formula; space group; functional; result
rorisite (calcium chlorofluoride); P4/nmm, no. 129; r2SCAN; "mean on site force constant (Ca) 100 N/m; mean on site force constant (Cl) 61 N/m; mean on site force constant (F) 93 N/m"
Ag2MgGeS4; I-4, no. 82; r2SCAN; "mean on site force constant (Ag) 44 N/m; mean on site force constant (Mg) 109 N/m; mean on site force constant (Ge) 249 N/m; mean on site force constant (S) 139 N/m"
PdSe6Br2; P-1; r2SCAN+rVV10; "mean on site force constant (Pd) 179 N/m; mean on site force constant (Se) 130 N/m; mean on site force constant (Br) 63 N/m"
rubidium hexafluoroniobate(V) (RbNbF6); R-3, no. 148; r2SCAN; "mean on site force constant (Rb) 28 N/m; mean on site force constant (Nb) 700 N/m; mean on site force constant (F) 145 N/m"
In2TeSe4; I4/m, no. 87; r2SCAN+rVV10; "mean on site force constant (In) 134 N/m; mean on site force constant (Te) 77 N/m; mean on site force constant (Se) 105 N/m"
MnZrSe3; P21/m, no. 11; r2SCAN+rVV10; "mean on site force constant (Mn) 71 N/m; mean on site force constant (Zr) 141 N/m; mean on site force constant (Se) 107 N/m"
monoclinic aluminum orthoniobate; -; r2SCAN; "mean on site force constant (Al) 296 N/m; mean on site force constant (Nb) 629 N/m; mean on site force constant (O) 270 N/m"
Ba2Gd(CO3)2F3; Pbcn, no. 60; r2SCAN; "mean on site force constant (Ba) 105 N/m; mean on site force constant (Gd) 241 N/m; mean on site force constant (C) 897 N/m; mean on site force constant (O) 388 N/m; mean on site force constant (F) 71 N/m"
K2SnAs2S6; P-3, no. 147; r2SCAN+rVV10; "mean on site force constant (K) 30 N/m; mean on site force constant (Sn) 171 N/m; mean on site force constant (As) 196 N/m; mean on site force constant (S) 119 N/m"
Ca2Ga2O5; Ima2, no. 46; r2SCAN; "mean on site force constant (Ca) 137 N/m; mean on site force constant (Ga) 324 N/m; mean on site force constant (O) 198 N/m"
Sr2Cu(AsO4)2; C2/m; r2SCAN; "mean on site force constant (Sr) 99 N/m; mean on site force constant (Cu) 233 N/m; mean on site force constant (As) 807 N/m; mean on site force constant (O) 255 N/m"
Sr4SnTe5; I4, no. 79; r2SCAN+rVV10; "mean on site force constant (Sr) 64 N/m; mean on site force constant (Sn) 43 N/m; mean on site force constant (Te) 64 N/m"